Computed values

We ran r2SCAN+rVV10 on Cs₂KSb₂Cl₉ (No. 164) and found that its volume of the conventional unit cell (Z = 1) is 440.7 Å³.
We ran MN15 on TiNH (No. 216) and found that its unit cell volume is 98.03 Å³, its number of atoms in the cell is 12 and its volume per atom is 8.169 Å³.